{"formula": "ReO2", "sg": "Pbcn", "xc": "PBE", "net magnetic moment [μB per formula unit]": 0.00}
{"formula": "Mn2CoGe", "sg": "P4/mmm", "xc": "HSE06", "remark": "doubtful: it relaxed to a cell whose proportions differ from the given one's by over 8%", "net moment [μB/formula unit]": 10.27}
{"formula": "Ti5O", "sg": "C2/c, no. 15", "xc": "r²SCAN", "magnetic moment [μB per formula unit]": 0.00}
{"formula": "delafossite CuYO2", "sg": "R-3m, no. 166", "xc": "r2SCAN+U", "magnetic moment [μB/formula unit]": 0.00}
{"formula": "Y5Si3", "sg": "P63/mcm", "xc": "r2SCAN+rVV10", "net magnetic moment [μB/formula unit]": 0.00}
{"formula": "Rh4ThB4", "sg": "P42/nmc, no. 137", "xc": "r²SCAN", "net magnetic moment [μB/formula unit]": 0.00}
{"formula": "Ba4Fe3O10", "sg": "C2/m", "xc": "r2SCAN+U", "total spin moment [μB/formula unit]": 0.00}
{"formula": "LiTiCoGe", "sg": "F-43m", "xc": "r²SCAN", "M_tot per f.u. [μB]": 0.00}
{"formula": "PbTlOBr", "sg": "P4/nmm, no. 129", "xc": "HSE06+D3", "magnetic moment per formula unit [μB]": 0.00}
{"formula": "Ag2CdSnTe4", "sg": "I-42m", "xc": "r2SCAN+rVV10", "total magnetic moment per formula unit [μB]": 0.00}
{"formula": "Be2Ag2F7", "sg": "C2/m, no. 12", "xc": "r²SCAN", "magnetic moment per formula unit [μB]": 0.00}
{"formula": "Sn2MoO6", "sg": "P42/mnm", "xc": "HSEsol", "total spin moment [μB per formula unit]": 0.00}
{"formula": "MnNbSi", "sg": "P-62m, no. 189", "xc": "WC", "remark": "other calculations of this phase find no net moment", "M_tot per f.u. [μB]": 0.63}
{"formula": "Bi4Ti3Tm", "sg": "Fmmm, no. 69", "xc": "r²SCAN", "remark": "4f moments left out", "net magnetic moment [μB/formula unit]": 0.00}
{"formula": "LiP3H2", "sg": "Cc, no. 9", "xc": "HSEsol", "total spin moment per formula unit [μB]": 0.00}
{"formula": "BaNi3C4O12", "sg": "R32, no. 155", "xc": "r2SCAN+U", "total spin moment [μB per formula unit]": 0.00}
{"formula": "Sr2ClF3", "sg": "P-3m1, no. 164", "xc": "r²SCAN", "total spin moment [μB per formula unit]": 0.00}
{"formula": "MgZn2-type Ag2K", "xc": "r²SCAN", "total magnetic moment [μB/formula unit]": 0.00}
{"formula": "Co2FeMnY2Si4", "sg": "P-4m2, no. 115", "xc": "r²SCAN", "remark": "the magnetic order is undecided", "magnetic moment per formula unit [μB]": 0.00}
{"formula": "MoRe3", "sg": "P63/mmc", "xc": "r²SCAN", "magnetic moment [μB/formula unit]": 0.00}
{"formula": "Sn2GaSb", "sg": "I-42d, no. 122", "xc": "r2SCAN+rVV10", "total magnetic moment per formula unit [μB]": 0.00}
{"formula": "MnP-type iron arsenide", "sg": "Pnma, no. 62", "xc": "PBE", "total magnetic moment per formula unit [μB]": 0.00}
{"formula": "NiVH3", "sg": "Cmcm, no. 63", "xc": "r²SCAN", "net moment [μB/formula unit]": 0.00}
{"formula": "WReS3Br", "sg": "P-1", "xc": "r2SCAN+rVV10", "total magnetic moment [μB/formula unit]": 0.00}
{"formula": "Pt2As2O", "sg": "Cm, no. 8", "xc": "r²SCAN", "total magnetic moment per formula unit [μB]": 0.00}
{"formula": "Ni2FeS4", "sg": "C2/m, no. 12", "xc": "r²SCAN", "remark": "doubtful: it relaxed to a cell whose proportions differ from the given one's by over 8%; another spin order may be lower", "magnetic moment [μB/formula unit]": 1.9}
{"formula": "PtSb15Si16Te48", "sg": "P1", "xc": "r2SCAN+rVV10", "magnetic moment [μB per formula unit]": 0.00}
{"formula": "Be8BaAs2P4", "sg": "I-4m2, no. 119", "xc": "r2SCAN+rVV10", "net magnetic moment [μB per formula unit]": 0.00}
{"formula": "Cu3TeS", "sg": "Im-3, no. 204", "xc": "r²SCAN", "remark": "the magnetic order is undecided", "net magnetic moment [μB per formula unit]": 0.18}
{"formula": "CoYP", "sg": "P63/mmc, no. 194", "xc": "r²SCAN", "total magnetic moment per formula unit [μB]": 0.52}
{"formula": "Sn3NaTe4", "sg": "Cmmm, no. 65", "xc": "r2SCAN+rVV10", "net magnetic moment [μB/formula unit]": 0.00}
{"formula": "Ir4Rh", "sg": "I4/m, no. 87", "xc": "PBEsol", "magnetic moment [μB/formula unit]": 0.00}